compound  space group  theory  result
RbLiGeF6  P312  DFT (r2SCAN)  unit cell volume 138.7 Å³; number of formula units Z 1
Cd2HgS2Te  I-4m2  DFT (r2SCAN)  unit cell volume 343.6 Å³; number of atoms in the cell 12
VCu5  Cmmm  PET-OMat-S (machine-learned potential)  unit cell volume 147.8 Å³; number of formula units Z 2
AgAuAlAsS4  P1  MACE-MPA-0+D3(BJ) (machine-learned potential)  unit cell volume 166.9 Å³; number of formula units Z 1